Simulation summary

r2SCAN run on La3Ga2Al4 [C2/m, monoclinic] finished: ⟨q_Bader⟩(La) = 1.42 e, ⟨q_Bader⟩(Ga) = -1.98 e, ⟨q_Bader⟩(Al) = -0.07 e
HSE06 run on Ba2SeTe [P4/mmm, tetragonal] finished: theoretical energy band gap = 2.51 eV
r2SCAN+rVV10 run on Cs2KZrCl6 [Fm-3m, cubic] finished: local magnetic moment on Zr = 0.55 Bohr magnetons
r2SCAN+rVV10 run on C12N2F10 [C2/c, monoclinic] finished: mh* along b = 37 m_0
r2SCAN run on FrBi(SO4)2 [R-3, rhombohedral] finished: electron effective mass for density of states calculations = 0.90 m_0, effective density of states in the conduction band at 300 K = 2.2e+19 cm^-3, energy separation to the next conduction band = 0.26 eV, mh* = 10 m_0, hole DOS mass mdh = 16 m_0, VB effective density of states at 300 K = 1.6e+21 cm^-3
r2SCAN with HSE06 band edges run on α-CaAlF5 [C2/c, monoclinic], aluminum on the calcium site (remark: further charges may be stable) finished: ZPL position for hole capture by a center of charge -1 = 8.02 eV, structural relaxation energy after a defect of charge -1 captures a hole = 2.21 eV, average vibrational quantum for hole capture by a center of charge -1 = 51 meV, S (Huang–Rhys, lower bound) for h⁺ capture at q = -1 = 43.1, classical barrier ΔEb for non-radiative hole capture in the -1 charge state = 3.81 eV, emission peak energy for radiative hole capture in charge state -1 = 5.81 eV
r2SCAN run on Ti2TaSb [P4/mmm] finished: DOS at EF with SOC = 0.67 per eV per atom
r2SCAN+rVV10 run on V2O5 [C2/m, monoclinic], 300 K finished: median phonon group velocity (heat-carrying modes, κ_max direction) = 3.2 km/s, median phonon scattering time for heat-carrying modes in the direction of best heat conduction = 5.8 ps
HSE06 run on InAsSe [Pnma] finished: theoretical smallest valence-to-conduction band separation at the same k-point = 1.21 eV
PBEsol+D3(BJ) run on Ca2N2Se [C2/c, monoclinic] finished: cell volume per atom = 17.0 Å³ per atom
r2SCAN+rVV10 run on Li2Mg[B6O7(OH)6]2·2H2O [P-1] finished: electric field gradient Vzz at Li = 0.138 ×10²¹ V/m², EFG asymmetry parameter η at the Li site = 0.58, Li quadrupolar coupling constant CQ (absolute value) = 0.134 MHz, highest ν_NQR(Li) = 0.071 MHz, electric field gradient Vzz at Mg = 1.93 ×10²¹ V/m², EFG asymmetry parameter η at the Mg site = 0.57
r2SCAN run on Mn2FeIrP2 [Pmc21, orthorhombic], 193Ir Mössbauer effect finished: δ(Ir) relative to metallic Ir = -0.13 mm/s
r2SCAN run on MgPdAuIn [F-43m] finished: avg. Bader vol. (Mg) = 5.7 Å3, avg. Bader vol. (Pd) = 21.8 Å3, avg. Bader vol. (Au) = 25.3 Å3, avg. Bader vol. (In) = 17.1 Å3
r2SCAN run on Ca3Mg7Pt4 [C2/m] finished: elastic shear modulus = 26.6 GPa, elastic modulus (E) = 70.1 GPa, Poisson's ratio ν = 0.32, volumetric mass density = 5.94 g/cm³, bulk modulus (K) = 63.3 GPa, AU = 0.50
r2SCAN run on Li2NpGe2 [I4/mmm] finished: theoretical energy band gap = 0.00 eV
r2SCAN run on CdGa4As4S [R3m, rhombohedral], 600 K finished: lattice thermal conductivity κL = 6.9 W/(m K), lattice thermal conductivity κl in the absence of isotopic disorder = 7.0 W/(m K), lattice thermal conductivity at a crystallite size of 100 nm = 4.3 W/(m K), phonon thermal diffusivity Dph = 3.9 mm²/s, constant-volume volumetric heat capacity ρc_v = 1.75 MJ/(m³ K), anharmonic phonon linewidth as a percentage of phonon frequency (weighted by heat capacity) = 1.7
r2SCAN run on TlGaGeF6 [C2, monoclinic] finished: hull distance = 115 meV/atom, cohesive energy = 3.97 eV atom⁻¹, volumetric mass density = 4.80 g/cm³, formation energy with SOC = -2.383 eV atom⁻¹
r2SCAN run on LaNiRhAsP [P4/nmm] finished: elastic shear modulus = 63.1 GPa, elastic modulus (E) = 164 GPa, Poisson's ratio ν = 0.30, volumetric mass density = 8.03 g/cm³, bulk modulus (K) = 133 GPa
r2SCAN run on W2BeB [Amm2, orthorhombic] finished: intensity reflection coefficient at 450 nm = 47 %, intensity reflection coefficient at 550 nm = 46 %, intensity reflection coefficient at 633 nm = 50 %, intensity reflection coefficient at 650 nm = 53 %
r2SCAN+rVV10 run on C11H19N4O4P [P-1, triclinic] finished: electron effective mass m* = 25.00 m_0
r2SCAN with HSE06's shift run on amorphous 61.8SiO2–33.5GeO2–4.7B2O3 (mol%) (remark: a learned potential made the glass) finished: theoretical optical band gap Eg from the Tauc plot = 5.979 eV, n at 633 nm = 1.520
r2SCAN run on ScAgIn [P-62m, hexagonal] finished: intensity reflection coefficient at 450 nm = 45 %, intensity reflection coefficient at 550 nm = 53 %, intensity reflection coefficient at 633 nm = 54 %, intensity reflection coefficient at 650 nm = 55 %
r2SCAN+U run on Na4ZnO3 [Cc, monoclinic] finished: volumetric mass density = 2.91 g/cm³
HSE06 run on zircon-type ZrSiO4, fluorine–nitrogen complex (F_O–N_O) (remark: the host may rearrange around F_O–N_O(-2); shallow levels aren't counted) finished: lowest charge at which the defect is stable = -2 e
BEEF-vdW run on BaCa4Pd5 [P4/mmm] finished: N(E) within ~0.4 eV of EF = 0.368 states/eV per atom
r2SCAN+rVV10 with HSE06 band edges run on HfS3(001)/SiS2(110) heterojunction finished: valence-band edge of HfS3 above that of SiS2 = 0.270 eV, conduction-band edge of HfS3 above that of SiS2 = -1.67 eV
r2SCAN+rVV10 run on CdBeTe2 [Pna21, orthorhombic] finished: elastic shear modulus = 24 GPa, elastic modulus (E) = 62 GPa
r2SCAN run on Sr3AgSbO6 [R-3c] finished: ΔHf = -2.33 eV atom⁻¹
r2SCAN+U run on Sr7CaMnTi7O24 [R3m] finished: Mn quadrupolar coupling constant CQ (absolute value) = 0.825 MHz, highest ν_NQR(Mn) = 0.248 MHz
r2SCAN+rVV10 run on C26H20B2Cl2N4O4 [P-1, triclinic] finished: elastic stiffness constant C44 = 3.4 GPa, elastic stiffness constant C55 = 13.6 GPa, elastic stiffness constant C66 = 4.4 GPa, elastic stiffness constant C14 = 0.7 GPa, elastic stiffness constant C15 = 5.9 GPa, elastic stiffness constant C16 = -5.4 GPa
r2SCAN run on Sr3Pt3Ga8 [Immm, orthorhombic] finished: ⟨q_Bader⟩(Sr) = 1.37 e, ⟨q_Bader⟩(Pt) = -1.22 e, ⟨q_Bader⟩(Ga) = -0.06 e
r2SCAN run on InTaO4 [P21212] finished: energy relative to the ordered P2/c structure = 72.53 meV/atom